Q: What does DFT (r2SCAN) give for Ti6Pd5Sn (Immm)?
A: The E above hull is 36 meV per atom, the cohesive energy per atom is 4.84 eV/atom, the total density of states (TDOS) at E_F is 0.85 per eV per atom, the γ_bare is 24.1 mJ/(mol K²), the mass per unit volume is 8.09 g/cm³ and the SOC-corrected formation energy is -0.513 eV/atom.